Simulation summary

crystal, space group, method, states at the Fermi level [per eV per atom]
MgTiZn6 intermetallic, "P4/mmm, no. 123", r2SCAN meta-GGA, 0.52
NbRu intermetallic, "Pmma, no. 51", r2SCAN meta-GGA, 0.36
RhAu5 intermetallic, "Amm2, no. 38", r2SCAN meta-GGA, 0.46
Ni4Pt5 intermetallic, "I4/mmm, no. 139", r2SCAN meta-GGA, 0.67
CrRh2Zn intermetallic, "Fm-3m, no. 225", r2SCAN meta-GGA, 0.37
SrIn2, P63/mmc, r2SCAN meta-GGA, 0.11
Ni2Zn2Al intermetallic, "Imma, no. 74", r2SCAN meta-GGA, 0.38
Hf3NiRh2InAl2, "Amm2, no. 38", r2SCAN meta-GGA, 0.47
AcAgHg intermetallic, "P-6m2, no. 187", r2SCAN meta-GGA, 0.56
Na2Au intermetallic, "I4/mcm, no. 140", r2SCAN meta-GGA, 0.29
MnPt9Sn2 intermetallic, "P4/mmm, no. 123", r2SCAN meta-GGA, 0.61
scandium iron arsenide ScFe4As12, "Im-3, no. 204", r2SCAN meta-GGA, 0.25
TiNbCu2Sn4 intermetallic, "P4mm, no. 99", r2SCAN meta-GGA, 0.30
barium platinum zinc silicide Ba2Pt3ZnSi4, "P-4m2, no. 115", r2SCAN meta-GGA, 0.44
gamma-Ga, "Cmcm, no. 63", r2SCAN meta-GGA, 0.29
barium copper arsenide Ba2CuAs2, "C2/m, no. 12", r2SCAN+rVV10, 0.012